Q: What does r2SCAN give for tetragonal La2Pd4Pt2P (I4/mmm)?
A: The electrons per atom (filled shells, La 5d) is 2.0, the band centre from the Fermi level (filled shells, La 5d) is -3.71 eV, the electrons per atom (filled shells, La 4f) is 0.2, the band centre from the Fermi level (filled shells, La 4f) is -3.05 eV, the electrons per atom (filled shells, Pd 4d) is 9.3 and the band centre from the Fermi level (filled shells, Pd 4d) is -3.52 eV.

Q: What does r2SCAN give for cubic MgTiIrPt (F-43m)?
A: The electrons per atom (filled shells, Ti 3d) is 2.8, the band centre from the Fermi level (filled shells, Ti 3d) is -3.16 eV, the electrons per atom (filled shells, Ir 5d) is 8.3, the band centre from the Fermi level (filled shells, Ir 5d) is -3.27 eV, the electrons per atom (filled shells, Pt 5d) is 9.1 and the band centre from the Fermi level (filled shells, Pt 5d) is -4.26 eV.

Task: estimate the r2SCAN result for tetragonal RhIrGa2 (P4/mmm).
Answer: electrons per atom (filled shells, Rh 4d) 8.4, band centre from the Fermi level (filled shells, Rh 4d) -3.25 eV, electrons per atom (filled shells, Ir 5d) 8.1, band centre from the Fermi level (filled shells, Ir 5d) -3.66 eV, electrons per atom (filled shells, Ga 4s) 1.0 and band centre from the Fermi level (filled shells, Ga 4s) -8.54 eV

Q: What does r²SCAN+rVV10 give for tetragonal La4Ag5Sb7 (I-42m)?
A: The electrons per atom (filled shells, La 5d) is 2.2, the band centre from the Fermi level (filled shells, La 5d) is -2.53 eV, the electrons per atom (filled shells, La 4f) is 0.2, the band centre from the Fermi level (filled shells, La 4f) is -1.52 eV, the electrons per atom (filled shells, Ag 4d) is 9.8 and the band centre from the Fermi level (filled shells, Ag 4d) is -4.92 eV.

Task: estimate the r²SCAN+U result for triclinic BaCo2SbF8 (P-1).
Answer: electrons per atom (filled shells, Ba 5p) 5.9, band centre from the Fermi level (filled shells, Ba 5p) -13.76 eV, electrons per atom (filled shells, Co 3d) 7.5, band centre from the Fermi level (filled shells, Co 3d) -3.46 eV, electrons per atom (filled shells, Sb 5s) 1.9 and band centre from the Fermi level (filled shells, Sb 5s) -9.37 eV

Task: estimate the r2SCAN result for orthorhombic Sr2Mg5Ga3 (Cmc21).
Answer: electrons per atom (filled shells, Ga 4s) 1.7, band centre from the Fermi level (filled shells, Ga 4s) -6.03 eV, electrons per atom (filled shells, Ga 4p) 3.7 and band centre from the Fermi level (filled shells, Ga 4p) -1.61 eV

Q: What does r2SCAN give for Ag12Al3Sn (P4/mmm)?
A: The electrons per atom (filled shells, Sn 5p) is 3.1 and the band centre from the Fermi level (filled shells, Sn 5p) is -3.33 eV.

Task: estimate the r2SCAN result for orthorhombic U3Co2Ge7 (Cmmm).
Answer: electrons per atom (filled shells, U 6d) 2.8, band centre from the Fermi level (filled shells, U 6d) -3.55 eV, electrons per atom (filled shells, U 5f) 3.0, band centre from the Fermi level (filled shells, U 5f) -0.77 eV, electrons per atom (filled shells, Co 3d) 8.0 and band centre from the Fermi level (filled shells, Co 3d) -2.08 eV